SrRhZn$_2$ (Cmcm, No. 63) was studied in r2SCAN, where its CIE L* equals 82, its CIE a* equals -1, its b* coordinate in CIELAB colour space equals 4 and its chroma in the CIE L*a*b* colour space equals 4.
Within r2SCAN, FeNi4GaTe2 (R3m) is found to have a compression modulus of 43 GPa.
LaAgCdSb$_2$ (P3m1, No. 156) (at a pressure of 3 GPa) was studied in HSE06, where its average volume per atom equals 27 Å³/atom.
Within the Bethe-Salpeter equation (on r²SCAN's bands), Pb$_3$TiO$_5$ (P2$_1$, No. 4) is found to have a BSE binding energy of the lowest singlet exciton of 0.413 eV, an energy of the first non-dark singlet exciton relative to the lowest singlet of 0.000 meV and an exciton singlet–triplet splitting of 168.8 meV.
Within r²SCAN + SOC, electrons in Y$_3$Ag$_3$SnS$_8$ (R$\bar{3}$m, No. 166) (remark: The undoped crystal's own electrons and holes change the coefficient by 10 μV/K or more up to 10¹⁹ per cm³ at 600 K and up to 10¹⁹ at 900 K, and the second set's often at heavier doping and lower temperature too. Those values hang on the gap, and on giving electrons and holes the same relaxation time. r2SCAN usually makes a gap too narrow. HSE06 gives these bands a gap of 1.05 eV) is found to have a peak thermoelectric power factor per relaxation time at 300 K for a thermopower magnitude of 100 μV/K or more of 5.8 ×10¹⁰ W/(m K² s).
Within r2SCAN, La$_3$RhZn (C2/m, No. 12) is found to have an average Bader volume of La of 27.6 Å3, an average Bader volume of Rh of 28.2 Å3 and an average Bader volume of Zn of 29.7 Å3.
NbI2F2 (Immm) was studied in r²SCAN+rVV10 shifted to the HSE06 gap, where its n$_a$(589 nm) equals 2.86, its real part of the refractive index for E ∥ b at 589 nm equals 1.99 and its real part of the refractive index for E ∥ c at 589 nm equals 2.42.
Within r2SCAN, AgCuNp$_2$O$_8$ (P$\bar{1}$, No. 2) is found to have a calculated minimum vertical gap between the valence and conduction bands of 0.64 eV and a calculated band gap including spin-orbit coupling of 0.49 eV.
Within PBEsol, ErAgTe$_2$ (P$\bar{4}$2$_1$m, No. 113) (at a pressure of 2 GPa) is found to have a net spin moment of 0.7 Bohr magnetons per atom.
melt-quenched amorphous Zr$_{0.72}$Hf$_{0.16}$Si$_{0.12}$O$_x$ was studied in r2SCAN (remark: a learned potential made the glass), where its static dielectric constant equals 20.127.
K$_2$FeMo$_2$O$_8$·2H$_2$O (P$\bar{1}$, No. 2) was studied in r²SCAN+U, where its average volume per atom equals 13 Å³/atom.
CsAg$_2$I$_2$Br (Cmcm, No. 63) was studied in SevenNet-l3i5 (machine-learned potential), where its average volume per atom equals 43 Å³/atom.
W$_3$TeO$_{12}$ (P1, No. 1) was studied in r2SCAN, where its tellurium electric field gradient (V$_{zz}$) equals -1.08 ×10²¹ V/m² and its EFG asymmetry (Te) equals 0.28.
A neutral missing strontium atom in Sr$_2$ScNbO$_6$ (C2/m, No. 12) (supercell size: 30 atoms, reference: pure elements) was studied in r²SCAN+rVV10 (remark: doubtful: it includes the strain energy of another functional's geometry), where its defect formation energy equals 10.0 eV.
Within HSE06, the (011) AgInSeS surface (I2$_1$2$_1$2$_1$, No. 24) (Ag-terminated, with Se beneath, from the bulk band edges) is found to have a surface electron affinity of 4.8 eV.
Within r2SCAN, La$_3$Ir$_7$Ge$_2$ (R$\bar{3}$m, No. 166) is found to have an elastic constant C$_{11}$ of 298 GPa, an elastic constant C$_{12}$ of 119 GPa, an elastic constant C$_{13}$ of 131 GPa, an elastic constant C$_{33}$ of 321 GPa, an elastic constant C$_{44}$ of 63.8 GPa and an elastic constant C$_{14}$ of 13.9 GPa.